First-principles data

- Cr3MoSe8 (Pm, #6): r²SCAN+rVV10 mean Bader basin volume (Cr) 10.1 Å³, mean Bader basin volume (Mo) 13.8 Å³, mean Bader basin volume (Se) 24.9 Å³
- Zr2CuAu (Pmma): r²SCAN mean interband ε2 from 800 to 2500 nm 20
- SrNb4O6 (P4/mmm): r²SCAN shear modulus 119 GPa, Young's modulus 299 GPa
- BaTiV2O8 (P-3m1, #164): r²SCAN electron Frohlich coupling 2.91, electron polaron binding 232 meV, electron polaron mass 2.5 m_e, hole Frohlich coupling 4.30, hole polaron binding 343 meV, mean longitudinal polar phonon 78 meV
- Ti3Ir4In (P4/mmm), neutral In vacancy, 32-atom cell, from the pure elements: optB88-vdW (remark: doubtful: it includes the strain energy of another functional's geometry) defect formation energy 1.18 eV
- BaSr2CaIn4 (R-3m): r²SCAN nearest neighbours (Ca–In) 3.36 Å, nearest neighbours (Sr–In) 3.44 Å, nearest neighbours (Ba–In) 3.58 Å
- Ag2MoTe4O12 (C2/c, #15): r²SCAN energy above hull 0.0 meV/atom, cohesive energy 4.03 eV/atom, density 5.96 g/cm³, formation energy with spin-orbit coupling -1.144 eV/atom
- LaAuSn (F-43m, #216), at 600 K: r²SCAN frequency below which heat is carried (50%) 25 cm-1, frequency below which heat is carried (90%) 107 cm-1
- Ca2Ir2ZnAl (Ibam, #72): r²SCAN plasma frequency 3.37 eV, rms Fermi velocity 5.63 ×10⁵ m/s, resistivity times mean free path 27.6 ×10⁻¹⁶ Ω m², lowest plasma frequency 2.05 eV, highest plasma frequency 3.89 eV, resistivity times mean free path along best axis 21.4 ×10⁻¹⁶ Ω m²
- DyAl3Cl12 (P3112): r²SCAN+rVV10 electrons per atom (filled shells, Dy 5d) 1.6, electrons per atom (filled shells, Al 3p) 1.4, electrons per atom (filled shells, Cl 3p) 5.4, band centre from the valence band top (filled shells, Cl 3p) -1.83 eV
- MnCuZn4 (P4/mmm): r²SCAN width of hyperbolic range 0.00 eV, mean interband ε2 from 800 to 2500 nm 27
- Nb2CoPd (P4/mmm, #123): r²SCAN nearest neighbours (Nb–Co) 2.66 Å, nearest neighbours (Pd–Pd) 2.81 Å
- CsRbZrO3 (C2/c, #15): r²SCAN energy of formation -2.65 eV/atom
- BaPtGaSn2 (I4mm, #107): GGA-PBEsol (remark: without LO-TO splitting) top optical phonon 198 cm-1
- Sc3Bi2Te (C2/m): r²SCAN+rVV10 nearest neighbours (Sc–Bi) 2.96 Å, nearest neighbours (Sc–Te) 2.98 Å
- NFO(110) surface (C2/m, #12): r²SCAN+U surface energy 1.56 J/m2
- bismuth telluride iodide (P3m1, #156), hole carriers: HSE06 + spin-orbit coupling highest power factor over relaxation time (300 K) 6.9 ×10¹⁰ W/(m K² s), highest power factor over relaxation time (600 K) 20 ×10¹⁰ W/(m K² s), highest power factor over relaxation time (900 K) 36 ×10¹⁰ W/(m K² s)
- C2H6TeSBr4 (P-1): HSE calculated least direct gap 2.68 eV
- CuIrO4 (Cmmm): r²SCAN net moment 0.00 μB/atom
- Rb2Se5 (C2/m): GGA-PBEsol energy of formation -0.60 eV/atom
- V2CrGa (Ama2, #40): r²SCAN elastic constant (C11) 231 GPa, elastic constant (C12) 60.0 GPa, elastic constant (C13) 57.1 GPa, elastic constant (C22) 219 GPa, elastic constant (C23) 63.3 GPa, elastic constant (C33) 231 GPa
- NaSnSbBr6 (P42nm, #102): r²SCAN+rVV10 energy above hull 48 meV/atom, cohesive energy 2.73 eV/atom, density 4.09 g/cm³, formation energy with spin-orbit coupling -0.915 eV/atom
- In2AlVO6 (R3, #146): r²SCAN+U elastic constant (C11) 348 GPa, elastic constant (C12) 181 GPa, elastic constant (C13) 116 GPa, elastic constant (C33) 258 GPa, elastic constant (C44) 65.2 GPa, elastic constant (C14) 19.6 GPa
- Ag4WO5 (I-4), temperature: 600, bands: hse06, carriers: holes, doping: 19: AMSET without the carriers' screening of phonons (r²SCAN's bands fitted to HSE06's, with spin-orbit coupling) mobility of holes at 600 K by AMSET 3 cm²/(V s), mobility of holes at 600 K by AMSET along the second-best axis 0.0 cm²/(V s), share of polar phonons in the pure crystal's scattering of holes at 600 K 86 %, rate at which polar phonons scatter holes in the pure crystal at 600 K 420.6 per ps, mobility with 10¹⁹ holes per cm³ at 600 K by AMSET 3 cm²/(V s), conductivity with 10¹⁹ holes per cm³ at 600 K by AMSET 5 S/cm